First-principles data

hafnium nickel stannide half-Heusler | DFT-r2SCAN | magnetic moment 0.00 μB per formula unit
La₃NI₃ (No. 214) | r2SCAN+rVV10 | magnetic moment 0.00 μB per formula unit
Ta₅V₅N₁₂ (No. 150) | r2SCAN+rVV10 (remark: another spin order may be lower) | magnetic moment 2.11 μB per formula unit
Pd₅ZnS (No. 123) | DFT-r2SCAN | magnetic moment 0.00 μB per formula unit
SmAg₂In (No. 139) | DFT-PBEsol | magnetic moment 0.00 μB per formula unit
SnBi (No. 225) | r2SCAN+rVV10 | magnetic moment 0.00 μB per formula unit
MnPtNiGa (F-43m) | DFT-PBEsol | magnetic moment 4.10 μB per formula unit
W₂MoReSe₈ (No. 156) | r2SCAN+rVV10 (remark: another spin order may be lower) | magnetic moment 0.95 μB per formula unit
Li₁₅CuAl₁₆O₃₂ (No. 3) | DFT-HSE06 | magnetic moment 0.00 μB per formula unit
zinc(II) carbonate (No. 91) | DFT-r2SCAN | magnetic moment 0.00 μB per formula unit
ZrNbCr₂Ge₂ (No. 99) | v2-sregTM (remark: another spin order may be lower) | magnetic moment 0.90 μB per formula unit
lithium barium orthophosphate (No. 173) | DFT-HSE06 | magnetic moment 0.00 μB per formula unit
CsSnI2Br (Pnma) | r2SCAN+rVV10 | magnetic moment 0.00 μB per formula unit
ScAu2FeO4 (C2/m) | DFT-PBEsol | magnetic moment 0.00 μB per formula unit
Ca₄IrAl₃Si₂ (No. 38) | DFT-r2SCAN | magnetic moment 0.00 μB per formula unit
YMnCoGe₂ (No. 22) | DFT-HSE06 (remark: doubtful: the cell isn't fully relaxed; another spin order may be lower) | magnetic moment 5.75 μB per formula unit